| Crystal | Space group | Method | Result |
|---|---|---|---|
| C16H20O | P-1, No. 2 | r2SCAN+rVV10 | NN H–O separation 0.97 Å; NN C–H separation 1.08 Å; nearest-neighbour spacing d(C–C) 1.33 Å; NN C–O separation 1.43 Å |
| Pt3TiMg2 | P4/mmm, No. 123 | r2SCAN | NN Mg–Pt separation 2.72 Å; NN Ti–Pt separation 2.73 Å |
| ordered HgSe0.5S0.5 | P-4m2, No. 115 | r2SCAN+rVV10 | NN Hg–S separation 2.56 Å; NN Hg–Se separation 2.65 Å |
| Zn3Rh4Sb | I4/mmm, No. 139 | r2SCAN | NN Rh–Zn separation 2.59 Å; NN Rh–Sb separation 2.64 Å |
| InMg4Sc3 | Immm, No. 71 | r2SCAN | nearest-neighbour spacing d(Mg–Mg) 3.01 Å; NN Sc–In separation 3.08 Å; NN Sc–Mg separation 3.18 Å |
| C14H26NiO6 | P-1, No. 2 | r2SCAN+rVV10 | NN H–O separation 0.99 Å; NN H–C separation 1.08 Å; NN C–O separation 1.26 Å; NN Ni–O separation 1.99 Å |
| BaAsS3 | Pna21, No. 33 | r2SCAN+rVV10 | NN As–S separation 2.17 Å; NN Ba–S separation 3.19 Å |
| GaZr5Sb3 | P63/mcm, No. 193 | r2SCAN | NN Zr–Ga separation 2.73 Å; nearest-neighbour spacing d(Zr–Zr) 2.92 Å; NN Zr–Sb separation 2.98 Å |